Calculations on In₂LaI₅ in Amm2 with r2SCAN+rVV10 yield a DOS effective mass of electrons mde of 3.87 m0, a lightest principal electron mass of 3.16 m0, a CB to CB+1 separation ΔE at the CBM k-point of 0.19 eV, a hole DOS mass of 1.55 m0, a smallest principal effective mass of holes of 0.32 m0 and a VB1–VB2 splitting at the VBM of 0.18 eV.

Calculations on Au₂BaGeSe₄ in P-42₁c with r2SCAN+rVV10 yield a DOS effective mass of electrons mde of 0.45 m0, a lightest principal electron mass of 0.39 m0, a heaviest principal electron mass of 0.50 m0, a CB to CB+1 separation ΔE at the CBM k-point of 0.96 eV, a hole DOS mass of 7.22 m0 and a smallest principal effective mass of holes of 1.19 m0.

Calculations on CrSeBr in Pmmn with r2SCAN+rVV10 yield a DOS effective mass of electrons mde of 2.12 m0, a lightest principal electron mass of 0.22 m0, a heaviest principal electron mass of 11.58 m0, a CB to CB+1 separation ΔE at the CBM k-point of 0.21 eV, a hole DOS mass of 0.73 m0 and a smallest principal effective mass of holes of 0.08 m0.

With r2SCAN+rVV10, we obtain for BaMgTe2 in R-3m a DOS effective mass of electrons mde of 1.02 m0, a lightest principal electron mass of 0.37 m0, a heaviest principal electron mass of 0.43 m0, a CB to CB+1 separation ΔE at the CBM k-point of 0.77 eV, a hole DOS mass of 0.46 m0 and a smallest principal effective mass of holes of 0.22 m0.

Calculations on beta-SbBr₃ with r2SCAN+D3 yield a DOS effective mass of electrons mde of 2.516 m0, a lightest principal electron mass of 0.645 m0, a heaviest principal electron mass of 1.793 m0, a CB to CB+1 separation ΔE at the CBM k-point of 0.46 eV, a hole DOS mass of 3.208 m0 and a smallest principal effective mass of holes of 1.448 m0.

With r2SCAN+rVV10, we obtain for Ga₂S₃ in R-3m a DOS effective mass of electrons mde of 0.60 m0, a lightest principal electron mass of 0.24 m0, a heaviest principal electron mass of 0.32 m0, a CB to CB+1 separation ΔE at the CBM k-point of 2.98 eV, a hole DOS mass of 4.94 m0 and a smallest principal effective mass of holes of 0.36 m0.

Calculations on SiPCl in P3m1 with r2SCAN+rVV10 yield a DOS effective mass of electrons mde of 2.67 m0, a lightest principal electron mass of 0.23 m0, a heaviest principal electron mass of 5.98 m0, a CB to CB+1 separation ΔE at the CBM k-point of 0.96 eV, a hole DOS mass of 1.45 m0 and a smallest principal effective mass of holes of 0.70 m0.